Li2V6C11 [Fmmm, No. 69] / DFT (r2SCAN) / unit cell volume (152 atoms) 1518 Å³
KTaN2 [Fd-3m, No. 227] / mBEEF / conventional cell volume 681.2 Å³ / number of atoms in the cell 32
Mg2ZrTiO6 [R3, No. 146] / SevenNet-0 (machine-learned potential) / volume of the conventional unit cell (hexagonal axes) 336.9 Å³ / number of formula units Z 3 / volume per atom 11.23 Å³
KGa2I2Br5 [P1] / r2SCAN+rVV10 / unit cell volume (10 atoms) 350.8 Å³
RuCu8 [I4/mmm, No. 139] / DFT (PBEsol) / unit cell volume 209.3 Å³ / number of atoms in the cell 18 / volume per atom 11.63 Å³
K2MgZnF6 [Fm-3m, No. 225] / r2SCAN+D3(BJ) / volume of the conventional unit cell 510.9 Å³ / number of formula units Z 4
AgCu7 [P-6m2, No. 187] / EAM (force field) / volume of the unit cell 110.2 Å³ / number of formula units Z 1
CmBO3 [P21/m, No. 11] / DFT (r2SCAN) / cell volume V 120.8 Å³ / number of atoms in the cell 10